First-principles data

- MgF₂ (101) [P4₂/mnm] deposited on PbSb₂O₆ (11-20) [P-31m]: r2SCAN+rVV10 work of separation 0.848 J/m², shortest distance across 2.01 Å, interface dipole 0.442 eV
- BiCa₂SbO₆ (R-3): vdW-DF formation energy -2.14 eV per atom
- Ga₈Rh₃Sc₃ (Immm): r2SCAN permittivity at 633 nm (ε1) 3.6, permittivity at 633 nm (ε2) 21
- IrCuK₂H₆ (P-3m1), +1% equibiaxial strain in (0001), other strain components zero: HSE06 mean distance to the nearest neighbour 1.957 Å, shortest distance from Ir to its first shell of neighbours 1.682 Å, longest distance from Ir to its first shell of neighbours 1.682 Å
- MoPt2-type CrNi2 (Immm): HSE06 volume 10.5 Å³ per atom
- Mo₅Ta (Cmmm), at a pressure of 5 GPa: HSEsol volume 15.2 Å³ per atom
- Cu3N (Pm-3m): HSE06 calculated widest gap near the Fermi level 0.873 eV, calculated gap between filled and empty levels 0.873 eV [experiment: band gap 1.75 eV]
- wurtzite AlN (P6₃mc), Al-site Pt (Pt_Al): r2SCAN with HSE06 band edges zero phonon line (hole capture at charge -1) 3.04 eV, relaxation energy (hole capture at charge -1) 0.67 eV, mean phonon energy (hole capture at charge -1) 66 meV, lower bound on the Huang Rhys factor (hole capture at charge -1) 10.2, classical barrier to nonradiative capture (hole capture at charge -1) 2.11 eV, emission peak if radiative (hole capture at charge -1) 2.37 eV
- In₂CuRh₄Fe (P4/mmm): r2SCAN log moment slope with log volume 0.34, hydrostatic bulk modulus 189 GPa
- Ru₃W₂Ta₃ (Imm2): r2SCAN density 15.89 g/cm³, mean distance to the nearest neighbour 2.681 Å, lattice constant a 3.154 Å, lattice constant b 4.421 Å, lattice constant c 18.19 Å, mean distance from the Ru site to its first shell of neighbours 2.827 Å
- TiHfGe (I4/mmm): r2SCAN volume 17.6 Å³ per atom
- TiN (P-6m2): r2SCAN lowest optical phonon at the zone centre (negative if imaginary) 477.0 cm⁻¹
- SrBa₂SeO₆ (Fm-3m), O-site N (N_O), at the defect's most favorable μ limit: r2SCAN with HSE06 band edges formation energy with Fermi level in mid gap 4.46 eV
- SnLa₂O₂ (I4/mmm): PBEsol bulk modulus 57 GPa
- CsTbGeS4 (P21): r2SCAN+rVV10 volume 27.2 Å³ per atom
- ScBaHS₂ (P4/mmm): HSE06 calculated band gap 2.34 eV
- CaCuSn (P4/nmm), (100) surface, 11.1 Å film: HSE06 (remark: doubtful) work function 3.59 eV
- SnGeO4 (Cmmm), interstitial H: DD-RSH-CAM transition level above valence band (+1/0) 4.25 eV, transition level below conduction band (+1/0) 0.02 eV
- Cr4WF12 (I4/mmm): r2SCAN+U nearest neighbours (Cr–F) 1.94 Å, nearest neighbours (W–F) 2.09 Å
- ordered Ga₀.₂₅Al₀.₇₅As (P6₃mc): Boltzmann equation in r2SCAN share of the lattice thermal conductivity that is tunnelling between modes at 300 K by the Boltzmann equation in r2SCAN 0.60 %, ratio of the best direction's lattice thermal conductivity to the worst's at 300 K by the Boltzmann equation in r2SCAN 1.04, lattice thermal conductivity in its worst direction at 300 K by the Boltzmann equation in r2SCAN 41.12 W/(m K), mean width of the phonons, as a share of their frequency, at 300 K by the Boltzmann equation in r2SCAN 0.35 %, mean lattice thermal conductivity in r2SCAN at 300 K 41.6 W/(m K)
- amorphous Sn71W16Mg13 oxide: r2SCAN+rVV10 (remark: a learned potential made the glass) electronic dielectric constant 4.06, static dielectric constant 14.2
- MnFe3PdNi (Pm): PET-OMat-S (machine-learned potential) formation energy 0.05 eV per atom
- MgCu2In2S5 (P1): r2SCAN formation energy -0.81 eV per atom
- AgCo₂Ru₂ (I4mm), in the unit cell of Ru₂Co₂Cu: r2SCAN (remark: doubtful) shear modulus (Hill average) 114.9 GPa, Young's modulus (Hill average) 305.2 GPa, elastic constant C11 455.0 GPa, elastic constant C12 166.2 GPa, elastic constant C13 265.3 GPa, elastic constant C33 360.0 GPa
- Ti₄NbN₅ (I4/mmm): SCAN density of states within about 0.2 eV of the Fermi level 0.407 states/eV per atom
- SnAl₄Se₇ (Pc), Al antisite on the Sn site (Al_Sn): DD-RSH-CAM transition level above valence band (+1/0) 2.22 eV, transition level below conduction band (+1/0) 1.43 eV, transition level above valence band (0/-1) 2.42 eV, transition level below conduction band (0/-1) 1.23 eV
- Cu₃PdMg₂ (P6₃/mmc): r2SCAN shear modulus 33 GPa, Young's modulus 90 GPa
- ordered Sc₀.₂₅In₀.₂₅Ga₀.₅N (C2/m): r2SCAN volume 10.7 Å³ per atom
- ZnAl₂GaCo₃ (C2/m): vdW-DF2 density of states within about 0.4 eV of the Fermi level 0.521 states/eV per atom, spin polarisation near the Fermi level 6.45 %, largest spin moment on one atom 0.239 μB
- Zn₅HgS₆ (C222): r2SCANh calculated band gap 2.61 eV
- tetragonal Mo₃Gd₂O₁₂, Mo-site vanadium (site 1 of 2), site fraction 1/6: HSE06 calculated widest gap near the Fermi level 3.559 eV, calculated gap between filled and empty levels 0.914 eV, net spin moment of the cell 27 μB, largest spin moment on one atom 6.844 μB
- GaVHf (I4/mmm), vanadium-site W (W_V), site fraction 1/10: r2SCAN substitution energy 0.08 eV